BaSi4O9 [P-6c2] by r2SCAN → n_o 1.668, n_c 1.643